Simulation summary

LaScS3 [Pnma]; r2SCAN; energy offset between the first and second valence bands: 0.08 eV
BaRuAuP [P4/nmm]; r2SCAN; average QTAIM charge of Ba: 1.30 e; average QTAIM charge of Ru: -0.13 e; average QTAIM charge of Au: -0.52 e; average QTAIM charge of P: -0.66 e
LaPdSbO₆ [P312], n-type carriers; r2SCAN + SOC; thermoelectric power (TEP) at 900 K with doping of 1e+18 per cubic centimetre: -810 μV K⁻¹; thermoelectric power (TEP) at 900 K with doping of 1e+19 per cubic centimetre: -612 μV K⁻¹; thermoelectric power (TEP) at 900 K with doping of 1e+20 per cubic centimetre: -414 μV K⁻¹; thermoelectric power (TEP) at 900 K with doping of 1e+21 per cubic centimetre: -218 μV K⁻¹
Sr₃TeS₂ [Immm]; r2SCAN+rVV10; average Bader volume of Sr: 19.6 Å^3; average Bader volume of Te: 48.5 Å^3; average Bader volume of S: 37.8 Å^3